When A15 Mo$_{3}$Ir is calculated with PBEsol+DMFT, the largest local d moment surviving at long times in the paramagnet is 0.130 Bohr magnetons, the instantaneous d-shell moment (maximum over sites) is 1.770 Bohr magnetons and the quasi-particle mass in units of the bare band mass is 1.114.

When interstitial N ($\mathrm{N_{i}}$) in InGa$_{2}$N$_{3}$ in Cmc2$_{1}$, no. 36 (Δμ from equilibrium with the host's decomposition products) is calculated with r²SCAN with HSE06 band edges (remark: further charges may be stable), the formation energy (E$_{F}$ = E$_{g}$/2) is 3.53 eV.

We ran r²SCAN+U shifted to the HSE06 gap on Cs$_{2}$RbUF$_{8}$ in I-4m2, no. 119 and found that its static refractive index n(0) is 1.51, its optical permittivity ε$_{opt}$ is 2.29, its real part of the complex refractive index at 589 nm is 1.53, its optical anisotropy Δn in the long-wavelength limit is 0.009, its birefringence at 589 nm is 0.010 and its Abbe no. is 54.

When Rb2CaNpTe4 in P2/m is calculated with r²SCAN+rVV10 shifted to the HSE06 gap, the static refractive index n(0) is 2.47, the optical permittivity ε$_{opt}$ is 6.12, the real part of the complex refractive index at 589 nm is 2.73, the optical anisotropy Δn in the long-wavelength limit is 0.281, the birefringence at 589 nm is 0.535 and the lowest photon energy with direct absorption coefficient α$_{dir}$ ≥ 1 μm⁻¹ is 1.46 eV.

We ran DD-RSH-CAM on substitutional Cd on the C site ($\mathrm{Cd_{C}}$) in 4H-carborundum (2b site (1/3, 2/3, 0.44)) (remark: further charges may be stable) and found that its FWHM at 300 K of the luminescence from electron capture by a centre of charge +2 is 0.33 eV.

We ran r²SCAN on Sr$_{2}$Mg$_{3}$Rh$_{2}$ in C2/m, no. 12 and found that its lightness (L*) is 79, its CIELAB red-green coordinate a* is 1, its b* is 3 and its metric chroma C*$_{ab}$ is 3.

When BaAg7Cl12 in Im-3 is calculated with r²SCAN+rVV10, the rigidity modulus is 8 GPa and the Young's modulus is 23 GPa.

We ran PBEsol on a slab cut parallel to the (11-20) plane of CdInPSe (~8 Å thick, indexed on the ordered crystal's axes, outermost P replaced by Sb) and found that its mean distance to the closest neighbouring atom is 2.572 Å, its separation of the outermost nuclei along the surface normal is 7.513 Å and its separation between a replacement atom and the closest atom in the rest of the thin film is 2.732 Å.

When BiPd$_{2}$O$_{4}$ in P-1, no. 2 is calculated with HSE06 + SOC, the thermopower of the undoped material at 300 K assuming DOS-proportional scattering is -96 μV/K, the thermopower of the undoped material at 600 K assuming DOS-proportional scattering is 139 μV/K and the thermopower of the undoped material at 900 K assuming DOS-proportional scattering is 215 μV/K.

We ran r²SCAN on ScAuIn$_{2}$ in P4/mmm, no. 123 and found that its interband contribution to ε$_{2}$ at 0.5 eV is 29, its interband contribution to ε$_{2}$ at 0.75 eV is 37, its interband contribution to ε$_{2}$ at 1 eV is 32, its interband contribution to ε$_{2}$ at 1.25 eV is 21, its interband contribution to ε$_{2}$ at 1.5 eV is 23 and its interband contribution to ε$_{2}$ at 2 eV is 24.

We ran r²SCAN with HSE06 band edges on interstitial Ta in zinc-blende GaAs in F-43m and found that its free-to-bound emission linewidth at 300 K (hole capture in charge state +1) is 0.26 eV.

When LaAu$_{2}$Si$_{2}$ in I4/mmm, no. 139 is calculated with r²SCAN, the mean La on-site force constant is 102 N/m, the mean Au on-site force constant is 71 N/m and the mean Si on-site force constant is 125 N/m.

When BaSrPdF6 in Aea2 is calculated with r²SCAN, the maximum phonon frequency is 566 cm⁻¹, the highest zone-centre LO frequency is 566 cm⁻¹, the average phonon frequency ⟨ω⟩ is 222 cm⁻¹, the Debye temperature from the mean phonon frequency is 427 K, the widest phononic band gap is 75 cm⁻¹ and the zero-point energy correction is 41.3 meV/atom.

We ran r²SCAN on BaAu$_{6}$Sn$_{2}$ in P4/mmm, no. 123 and found that its average Bader volume per Ba atom is 27.3 Å3, its average Bader volume per Au atom is 21.7 Å3 and its average Bader volume per Sn atom is 23.6 Å3.

We ran HSE06 on the (001) surface of LiInSi2O6 in C2/c (7.6 Å film) and found that its surface energy γ is 1.43 J/m^2.

When monoclinic Tl2ThI4Cl2 in C2/m, no. 12 is calculated with r²SCAN+rVV10, the iodine electric field gradient (V$_{zz}$) is -9.22 ×10²¹ V/m², the EFG asymmetry parameter η at the I site is 0.35, the absolute value of the nuclear quadrupole coupling constant of iodine is 153 MHz, the highest NQR transition frequency for I is 45.0 MHz, the chlorine electric field gradient (V$_{zz}$) is 2.68 ×10²¹ V/m² and the EFG asymmetry parameter η at the Cl site is 0.47.

When AgGaGeO$_{4}$ in I-4, no. 82 is calculated with r²SCAN, the refractive index n$_{⊥}$ for polarisation normal to c is 1.839 and the refractive index for light polarized along the c axis is 1.817.

When BaVSe$_{4}$ in P4/nbm, no. 125 is calculated with r²SCAN, the mean atomic volume is 33.1 A^3/atom.

We ran r²SCAN and r²SCAN+rVV10 on Sn4Se3S in Pm and found that its largest component of the Pockels tensor is 4.00 pm/V, its maximum n³r is 215 pm/V and its largest electro-optic n³r normalised to the permittivity along the field is 7.42 pm/V.

We ran r²SCAN on silicon hexaboride in R-3m, no. 166 and found that its formation energy is 0.04 eV atom⁻¹. In experiments on SiB6 (phase not stated), the formation enthalpy is -117 kJ/mol.

We ran r²SCAN on CaZnSn in P6$_{3}$mc, no. 186 and found that its volume-specific absorption cross-section σ$_{abs}$/V of a small sphere in H₂O (400–700 nm) is 8.9 μm²/μm³ and its volume-specific absorption cross-section σ$_{abs}$/V of a small sphere in H₂O (700–1350 nm) is 1.3 μm²/μm³.

We ran r²SCAN+rVV10 and r²SCAN on C$_{10}$H$_{24}$BrN$_{2}$NaO$_{5}$ in C2, no. 5 and found that its wavenumber of the most intense infrared band is 3459 cm⁻¹, its intensity of the strongest IR band is 1931 km/mol, its total IR intensity is 8234 km/mol and its highest polar LO phonon frequency is 3475 cm⁻¹.

We ran r²SCAN on LaIr$_{3}$Al$_{5}$ in Pnma, no. 62 and found that its density of electronic states at ε$_{F}$ is 0.42 per eV per atom.

When rhombohedral Sb in R-3m is calculated with r²SCAN (remark: doubtful: the k-mesh, or the interpolation on it, may be too coarse), the density of electronic states g(E) within roughly 0.2 eV on either side of the Fermi level is 0.052 states/eV per atom.